LaAgIn5 (P4/mmm) by HSE06 hybrid DFT => unit cell volume (7 atoms) 182.0 Å³, volume per atom 26.00 Å³
Ru5Al2In (Cmmm) by DFT (PBEsol) => unit cell volume (16 atoms) 227.0 Å³
Y3SeI2 (R-3m) by r²SCAN+rVV10 => unit cell volume (hexagonal axes, 18 atoms) 494.1 Å³
4H-copper (P63/mmc) by EAM (force field) => unit cell volume (4 atoms) 47.18 Å³, volume per atom 11.79 Å³
beta-tin germanium by GFN1-xTB (tight binding) => unit cell volume 76.84 Å³, number of atoms in the cell 4
K2PaF7 (C2/c) by r²SCAN+rVV10 => unit cell volume (Z = 4) 594.0 Å³, volume per atom 14.85 Å³
LiMnF3 (Pnma) by r²SCAN+U => unit cell volume (20 atoms) 201.4 Å³
rhombohedral Bi2Se3 (R-3m) by DFT (PBEsol) => unit cell volume (hexagonal axes, 15 atoms) 421.9 Å³, volume per atom 28.13 Å³
ScZnSn (Cmcm) by HSE06 hybrid DFT => unit cell volume 239.8 Å³, number of formula units Z 4
Re11Pd2Al7 (P4/mmm) by DFT (PBE) => unit cell volume (Z = 1) 288.8 Å³
LaBN2 (R-3m) by r2SCAN meta-GGA => unit cell volume (hexagonal axes, Z = 3) 201.1 Å³
Ba2CuO2I2 (P21/m) by r²SCAN+rVV10 => unit cell volume 371.4 Å³, number of formula units Z 2, volume per atom 26.53 Å³
Sn6S3Se2Te (P4/mmm) by DFT (PBE) => unit cell volume (12 atoms) 329.0 Å³, volume per atom 27.41 Å³
MnFe7B8 (Cm) by PET-OMat-S (machine-learned potential) => unit cell volume (Z = 2) 256.8 Å³, volume per atom 8.025 Å³
NaInS2 (P3m1) by DFT-LDA => unit cell volume 88.51 Å³, number of formula units Z 1, volume per atom 22.13 Å³
TaAl5 (P-3m1) by DFT-LDA => unit cell volume 193.0 Å³, number of formula units Z 2
C17H10FN3O2 (P-1) by PET-OMat-S+D3(BJ) (machine-learned potential) (remark: doubtful: the cell isn't fully relaxed) => unit cell volume 649.1 Å³, number of atoms in the cell 66
Mg2AlTaN4 (Pmn21) by r2SCAN meta-GGA => unit cell volume 197.3 Å³, number of atoms in the cell 16
TiMoN2 (R-3m) by DFT (PBEsol) => unit cell volume (hexagonal axes, 12 atoms) 114.4 Å³, volume per atom 9.534 Å³
K2PdTe2 (Immm) by PET-OMat-S (machine-learned potential) => unit cell volume 334.7 Å³, number of formula units Z 2
Sr2Ag2Zn (C2/m) by r2SCAN meta-GGA => unit cell volume (20 atoms) 550.2 Å³
Th2Au2Sn (P4/mbm) by r2SCAN meta-GGA => unit cell volume (10 atoms) 255.8 Å³
BaLuAuTe3 (Cmcm) by r2SCAN meta-GGA => unit cell volume 760.2 Å³, number of formula units Z 4, volume per atom 31.67 Å³
CaBi2TiO6 (R3) by DFT (PBEsol) => unit cell volume (hexagonal axes, 30 atoms) 414.8 Å³
KBaHgAs (F-43m) by DFT (PBEsol) => unit cell volume (Z = 4) 494.5 Å³
Ta2Sn2S6TeSe (Cm) by PET-OMAD-S (machine-learned potential) => unit cell volume 572.0 Å³, number of atoms in the cell 24, volume per atom 23.83 Å³
strontium metaborate (Pbcn) by r2SCAN meta-GGA => unit cell volume (28 atoms) 344.1 Å³, volume per atom 12.29 Å³
Mg4Te3Se (Pm-3m) by HSE06 hybrid DFT => unit cell volume (8 atoms) 197.3 Å³
Fe2CuAl (F-43m) by r2SCAN meta-GGA => unit cell volume 195.0 Å³, number of atoms in the cell 16
W3AgO8 (C2/m) by DFT (PBEsol) => unit cell volume (24 atoms) 624.9 Å³, volume per atom 26.04 Å³
TiAlMo5 (Fmm2) by BEEF-vdW => unit cell volume 442.6 Å³, number of formula units Z 4
HgMnSSe (P3m1) by DFT (PBE) (remark: not the ground state) => unit cell volume (4 atoms) 105.4 Å³